{"formula": "Ir3Fe2", "sg": "C2/m", "case": "120° magnetic spiral", "xc": "LDA", "net magnetic moment [μB per atom]": 0.00}
{"formula": "SnMgO2F2", "sg": "Pca21", "xc": "HSE", "theoretical band gap [eV]": 4.34}
{"formula": "C12H13N5O2", "sg": "P-1", "xc": "r2SCAN+rVV10", "volume [Å³ per atom]": 9.0}
{"formula": "La3O4Br", "sg": "P4/mmm", "xc": "AM05", "theoretical smallest direct gap [eV]": 3.227}
{"formula": "Al2In2AsBi3", "sg": "Pmm2", "xc": "SevenNet-l3i5 (machine-learned potential)", "transverse speed of sound in a polycrystal [km/s]": 1.368, "elastic Debye temperature [K]": 141.1}
{"formula": "TiMg2", "sg": "P-3m1", "xc": "r²SCAN", "absorption of a small sphere in water (400 to 700 nm) [μm²/μm³]": 12, "absorption of a small sphere in water (700 to 1350 nm) [μm²/μm³]": 2.6}
{"formula": "Nb2CSb2", "sg": "R-3m", "xc": "r2SCAN+rVV10", "nearest neighbours (Nb–C) [Å]": 2.20, "nearest neighbours (Nb–Sb) [Å]": 2.99}
{"formula": "Pd2V", "sg": "Immm", "case": "Pd 3d core level, reference: palladium, in space group 225", "xc": "r²SCAN", "binding energy from the Fermi level [eV]": 336.24, "binding energy shift [eV]": 1.16, "initial state part of the shift [eV]": 0.70, "screening part of the shift [eV]": 0.46}
{"formula": "α-aluminum(III) oxide", "case": "Mn_Al center", "xc": "HSE", "zero phonon line (electron capture at charge 0) [eV]": 4.28, "relaxation energy (electron capture at charge 0) [eV]": 1.72, "mean phonon energy (electron capture at charge 0) [meV]": 87, "lower bound on the Huang Rhys factor (electron capture at charge 0)": 19.7, "classical barrier to nonradiative capture (electron capture at charge 0) [eV]": 0.95, "emission peak if radiative (electron capture at charge 0) [eV]": 2.56}
{"formula": "C14H18Au2Cl4N2", "sg": "C2/m", "case": "ε_biax = +1.5% in the (001) plane, all other strains zero", "xc": "rVV10", "hole mass (harmonic mean over directions) [m_e]": 1.428, "energy relative to the unstrained cell [meV/atom]": 0.549, "mean in-plane stress, positive in tension [GPa]": 0.484}
{"formula": "SnIn4Te5", "sg": "I4/mmm", "xc": "r2SCAN+rVV10", "states at Fermi level with spin-orbit coupling [per eV per atom]": 0.50}
{"formula": "Au4Cu5", "sg": "P-1", "xc": "r²SCAN", "absorption of a small sphere in water (400 to 700 nm) [μm²/μm³]": 29, "absorption of a small sphere in water (700 to 1350 nm) [μm²/μm³]": 1.8}
{"formula": "CrW5Ta6", "sg": "Immm", "xc": "r²SCAN", "electrons per atom (filled shells, Ta 5d)": 4.0, "band centre from the Fermi level (filled shells, Ta 5d) [eV]": -2.20, "electrons per atom (filled shells, W 5d)": 5.0, "band centre from the Fermi level (filled shells, W 5d) [eV]": -2.07, "electrons per atom (filled shells, Cr 3d)": 5.0, "band centre from the Fermi level (filled shells, Cr 3d) [eV]": -1.98}
{"formula": "Sn4Zn3BaO12", "sg": "Im-3", "case": "Vac_O center, Δμ at the growth limit of lowest defect ΔHf", "xc": "r2SCAN with HSE06 band edges", "remark": "further charges may be stable", "formation energy with Fermi level in mid gap [eV]": -0.73}
{"formula": "PbCdAsP (010)", "sg": "Cc", "case": "slab thickness = 4.3 Å", "xc": "r2SCANh", "theoretical band gap [eV]": 1.46}
{"formula": "Au2La3Sb3", "sg": "P63/mmc", "xc": "r2SCAN+rVV10", "bulk modulus [GPa]": 70}